Computed values

crystal & space group & theory & remark & result \\
\hline
BaGa2GeTe5 & P-1 & r2SCAN & - & cell volume V 2493 Å³; number of formula units Z 8; volume per atom 34.63 Å³ \\
CrB-type YCo & Cmcm & PBEsol & - & conventional cell volume (Z = 4) 153.3 Å³ \\
AgZn2AlSe4 & I-42m & LDA & - & volume of the conventional unit cell (16 atoms) 368.7 Å³ \\
YReRu2Si2 (yttrium rhenium ruthenium silicide) & Cmmm & PET-OMat-S (machine-learned potential) & - & cell volume V 196.5 Å³; number of atoms in the cell 12 \\
KLaF4 & P-6 & r2SCAN & - & cell volume 278.3 Å³; number of formula units Z 3 \\
Ac3Sb2N & Pnma & r²SCAN+rVV10 & - & conventional cell volume (24 atoms) 810.5 Å³ \\
RbZn3GaS5 (rubidium zinc gallium sulfide) & C2/c & r²SCANh & - & unit cell volume 3587 Å³; number of atoms in the cell 160 \\
PbGeSi & P3m1 & RPBE & - & unit cell volume 357.9 Å³; number of formula units Z 4 \\
β-tridymite silica & - & RPBE & - & unit cell volume (Z = 4) 213.2 Å³ \\
CoPt & Pm-3m & PET-OMat-S (machine-learned potential) & - & volume of the unit cell 27.12 Å³; number of atoms in the cell 2 \\
KYSiS4 & P21 & r2SCAN & - & cell volume (14 atoms) 353.6 Å³; volume per atom 25.26 Å³ \\
Ti4SSeTe6 & P3m1 & rev-vdW-DF2 & - & volume of the unit cell 305.8 Å³; number of formula units Z 1 \\
rubidium tetrachloroaurate & C2/c & LAK & - & unit cell volume 691.0 Å³; number of formula units Z 4 \\
ThPH & P63/mmc & LDA & - & cell volume 99.72 Å³; number of atoms in the cell 6 \\
Ag4S3 (silver sulfide) & I41/amd & r2SCAN & - & unit cell volume 677.4 Å³; number of formula units Z 4; volume per atom 24.19 Å³ \\
RbIrNbO6 (rubidium iridium niobium oxide) & P2 & r2SCAN & - & unit cell volume (Z = 4) 550.4 Å³ \\
BaPbHf2O6 & P4/mmm & PET-OMat-S+D3(BJ) (machine-learned potential) & - & unit cell volume 143.5 Å³; number of atoms in the cell 10 \\
Mg3CoMn6O16 & P3m1 & r²SCAN0 & not the ground state & cell volume 259.0 Å³; number of atoms in the cell 26 \\
BaTc4P2 (barium technetium phosphide) & Cmmm & r2SCAN & - & volume of the conventional unit cell 261.7 Å³; number of atoms in the cell 14; volume per atom 18.69 Å³ \\
Cu3Au-type Ag3Au & - & MACE-MPA-0 (machine-learned potential) & - & unit cell volume (Z = 1) 71.85 Å³ \\
Zn3SSe2 & Imm2 & Stillinger-Weber (force field) & - & conventional cell volume 262.6 Å³; number of atoms in the cell 12; volume per atom 21.88 Å³ \\
CsLuTeSe & R3m & PET-MAD-S 1.6 (machine-learned potential) & - & unit cell volume (hexagonal axes, 12 atoms) 412.7 Å³ \\
LaSbTe & P4/nmm & SevenNet-0 (machine-learned potential) & - & volume of the conventional unit cell 189.6 Å³; number of formula units Z 2 \\
scheelite-type BaWO4 & I41/a & WC & - & unit cell volume 397.2 Å³; number of formula units Z 4; volume per atom 16.55 Å³ \\
Pb4BiSbBr2 & P2/m & PBEsol & - & unit cell volume 262.8 Å³; number of atoms in the cell 8 \\
TiMnRuGe (titanium manganese ruthenium germanide) & I-4m2 & r2SCAN & - & volume of the conventional unit cell 112.2 Å³; number of formula units Z 2 \\
Sr3MnSnO7 (strontium manganese tin oxide) & I4mm & PBEsol & not the ground state & unit cell volume (24 atoms) 313.3 Å³ \\
Pd7InBi13 intermetallic & R3 & r2SCAN & - & unit cell volume (hexagonal axes) 1636 Å³; number of atoms in the cell 63; volume per atom 25.97 Å³ \\
Mg2CuInS4 (magnesium copper indium sulfide) & I-42m & r2SCAN & - & unit-cell volume 351.1 Å³; number of formula units Z 2 \\
brownmillerite dicalcium aluminate & - & HSE06 & - & unit cell volume 407.5 Å³; number of atoms in the cell 36 \\
SrCaCo4C4 (strontium calcium cobalt carbide) & I422 & r²SCAN+rVV10 & - & unit cell volume 297.1 Å³; number of atoms in the cell 20 \\
zirconium silicon telluride & P4/nmm & r²SCAN+D4 & - & cell volume 135.6 Å³; number of atoms in the cell 6 \\